DFT results

With r2SCAN+D4, we obtain for AgC5N6H3 (P21/c) a unit cell volume (Z = 4) of 622.2 Å³.

With MS2, we obtain for Cs<sub>4</sub>I<sub>3</sub>Br (Im-3m) a cell volume (16 atoms) of 759.2 Å³ and a volume per atom of 47.45 Å³.

Calculations on Cs<sub>2</sub>KAcI<sub>6</sub> (P2<sub>1</sub>/c) with r2SCAN+rVV10 yield a volume of the conventional unit cell (20 atoms) of 1009 Å³.

Calculations on Cu2CoSbO5 (C2/m) with r2SCAN+U+rVV10 yield a unit cell volume of 869.0 Å³ and a number of formula units Z of 8.

Calculations on HfTiC<sub>2</sub> (P4/mmm) with PET-MAD-S 1.6 (machine-learned potential) yield a volume of the unit cell of 45.73 Å³ and a number of formula units Z of 1.

With DFT-PBEsol, we obtain for W<sub>2</sub>Fe<sub>3</sub>Si (P6<sub>3</sub>/mmc) a unit cell volume (Z = 2) of 144.4 Å³.

With HSEsol, we obtain for Ga<sub>2</sub>Se<sub>2</sub>Te (I4<sub>1</sub>md) a conventional cell volume of 561.5 Å³ and a number of formula units Z of 4.

Calculations on Mn<sub>2</sub>Ir (P-1) with DFT (r2SCAN) yield a unit cell volume (Z = 2) of 83.52 Å³ and a volume per atom of 13.92 Å³.

With DFT (r2SCAN), we obtain for Zr<sub>2</sub>Zn<sub>2</sub>Al (Cmmm) a unit cell volume (Z = 2) of 178.1 Å³.

Calculations on chromium disulfide (P-3m1) with rev-vdW-DF2 yield a volume of the unit cell (Z = 1) of 50.30 Å³.

With DFT-PBEsol, we obtain for PdGeF6 (R-3m) (remark: doubtful) a volume of the conventional unit cell (hexagonal axes) of 406.2 Å³ and a number of atoms in the cell of 24.

Calculations on YAc<sub>8</sub>Sc<sub>7</sub>O<sub>24</sub> (P-1) with DFT (r2SCAN) yield a volume of the unit cell (40 atoms) of 567.2 Å³.

With DFT (r2SCAN), we obtain for WNi<sub>4</sub> (R-3m) a cell volume V (hexagonal axes) of 178.9 Å³ and a number of atoms in the cell of 15.

Calculations on ZrTa<sub>2</sub>N<sub>3</sub> (I4/mmm) with MACE-MPA-0 (machine-learned potential) yield a volume of the unit cell of 137.9 Å³ and a number of atoms in the cell of 12.

Calculations on LaLuSi2O7 (C2) with DFT-PBEsol yield a unit cell volume (22 atoms) of 295.8 Å³.

Calculations on PrPdHg (P-62m) with DFT (r2SCAN) yield a cell volume V (9 atoms) of 208.4 Å³ and a volume per atom of 23.16 Å³.

With DFT (r2SCAN), we obtain for Ti2Nb3Fe (R-3m) a volume of the conventional unit cell (hexagonal axes, 18 atoms) of 305.8 Å³ and a volume per atom of 16.99 Å³.

With r2SCAN+U, we obtain for Rb<sub>4</sub>Mn<sub>3</sub>F<sub>10</sub> (I4/mmm) a unit cell volume of 554.2 Å³, a number of atoms in the cell of 34 and a volume per atom of 16.30 Å³.

Calculations on Ni3MnO5 (C2/m) with r2SCAN+U yield a unit cell volume (36 atoms) of 353.2 Å³.

With rVV10, we obtain for TaWZr<sub>2</sub>S<sub>8</sub> (P3m1) a cell volume of 252.6 Å³ and a number of formula units Z of 1.

Calculations on BaSrCuO<sub>3</sub> (Imm2) with DFT-PBEsol yield a unit cell volume of 188.0 Å³ and a number of atoms in the cell of 12.

With DFT (LDA), we obtain for Hf<sub>2</sub>CN (R-3m) a unit cell volume (hexagonal axes, 12 atoms) of 139.0 Å³.

Calculations on Al<sub>4</sub>Se<sub>3</sub>S (P3m1) with PBE+D3 yield a cell volume V of 195.1 Å³ and a number of formula units Z of 1.

Calculations on HgZnSSe (Cm) with hybrid DFT (HSE06) yield a unit cell volume of 391.5 Å³ and a number of atoms in the cell of 16.